Calculated properties

r2SCAN meta-GGA gives La2CeAu2Zn2Si4 (Immm) a resistivity times mean free path along worst axis of 58.5 ×10⁻¹⁶ Ω m² and a spin polarisation of current of -6 %.
r2SCAN meta-GGA gives CO₂ (#64) (at a pressure of 2 GPa) a mean electron effective mass of 0.72 m_e.
r2SCAN meta-GGA gives Ni substituting for Pd in PtPdSi (Pnma) (1 in 8) a lattice constant a of 6.404 Å, a lattice constant b of 3.731 Å, a lattice constant c of 7.220 Å, a mean distance from the doped site to its 13 nearest neighbours of 2.818 Å and a change in volume per atom of -0.915 %.
r2SCAN meta-GGA gives Zr₂V₁₇ (#166) a mean Bader basin volume (Zr) of 15.6 Å³ and a mean Bader basin volume (V) of 14.7 Å³.
HSE06 hybrid DFT predicts that ScNpZrO₆ (#102) has a theoretical band gap of 3.16 eV.
DFT (PBEsol) gives the (110) surface of CaYAgAl (F-43m) (7.7 Å film) a work function of 3.50 eV.
r2SCAN meta-GGA gives Ti₆AsN₄ (#63) a mean Bader charge (Ti) of 1.53 e, a mean Bader charge (As) of -1.75 e and a mean Bader charge (N) of -1.86 e.
HSE06 hybrid DFT gives K2SnH6 (P-3m1) (remark: without LO-TO splitting) a highest zone-center phonon frequency of 1611 cm-1.
r2SCAN meta-GGA gives WFe (#65) a magnetisation μ0M in r2SCAN of 0.00 T.
r2SCAN meta-GGA predicts that Mo₆₀Y₂₄Ti₁₆ amorphous alloy (remark: a learned potential made the glass; this method failed its lab check) has a total thermal conductivity (600 K) of 10.6 W/(m K).
r2SCAN+SOC gives Zr₄SbC₂As (#187) a volume of 17.2 Å³/atom.
r2SCAN+U predicts that ZnMnSnO4 (Imma) has a bulk modulus of 152 GPa.